| Crystal | Symmetry | System | Method | Remark | Result |
|---|---|---|---|---|---|
| monoclinic HfO2 | P21/c | La on Hf's site next to Sn on Hf's site | DFT-HSE06 | the host may rearrange around La_Hf–Sn_Hf(+1) | net spin moment (charge +1) 2 μB |
| alpha-quartz SiO2 | P3221 | N on O's site | DFT-HSE06 | - | net spin moment (charge +1) 2 μB; net spin moment (charge 0) 1 μB; net spin moment (charge -1) 0 μB |
| monoclinic ZrO2 | P2_1/c | defect pair of a substitutional Ta impurity at the Zr site and a substitutional La impurity at the Zr site | DFT-HSE06 | - | net spin moment (charge +1) 1 μB; net spin moment (charge 0) 0 μB; net spin moment (charge -1) 1 μB |
| zinc-blende CdTe | - | defect pair of a missing Te atom and a substitutional In impurity at the Cd site | DFT-HSE06 | - | net spin moment (charge +3) 0 μB; net spin moment (charge +1) 0 μB; net spin moment (charge -1) 0 μB |
| β-Ga2O3 | C2/m | S on O's site next to Sn on Ga's site | DFT-HSE06 | - | net spin moment (charge +3) 0 μB; net spin moment (charge +1) 0 μB |
| 4H-SiC | P63mc | Cl on C's site next to Ti on Si's site | DFT-HSE06 | another spin is within 0.1 eV | net spin moment (charge +1) 2 μB; net spin moment (charge 0) 1 μB; net spin moment (charge -1) 2 μB |
| sinoite (Si2N2O) | - | substitutional C impurity at the N site | DFT-HSE06 | - | net spin moment (charge +1) 0 μB; net spin moment (charge 0) 1 μB; net spin moment (charge -1) 0 μB |
| zinc-blende GaP | - | defect pair of a substitutional S impurity at the P site and a substitutional O impurity at the P site | DFT-HSE06 | - | net spin moment (charge +2) 0 μB |
| zinc-blende GaAs | F-43m | substitutional Si impurity at the Ga site | DFT-HSE06 | - | net spin moment (charge +1) 0 μB |
| beta-Si3N4 | - | defect pair of a substitutional Hf impurity at the Si site and a substitutional Al impurity at the Si site | DFT-HSE06 | - | net spin moment (charge 0) 1 μB; net spin moment (charge -1) 0 μB |
| wurtzite GaN | P6_3mc | substitutional F impurity at the N site | DFT-HSE06 | - | net spin moment (charge +2) 0 μB; net spin moment (charge 0) 0 μB |
| zinc-blende GaSb | F-43m | Sb vacancy | DFT-HSE06 | v_Sb can rearrange into a lower defect | net spin moment (charge +1) 0 μB |
| ZnGaInO4 | P2/m | defect pair of a missing In atom and a substitutional Sn impurity at the In site, atomically ordered alloy | DFT-HSE06 | - | net spin moment (charge -1) 1 μB; net spin moment (charge -2) 0 μB |
| CaF2 | Fm-3m | defect pair of a missing Ca atom and a substitutional Na impurity at the Ca site | DFT-HSE06 | - | net spin moment (charge -2) 1 μB |
| alpha-Al2O3 | - | defect pair of Cu in an interstitial position and a substitutional N impurity at the O site | DFT-HSE06 | the host may rearrange around N_O–Cu_i(-2) | net spin moment (charge -2) 0 μB |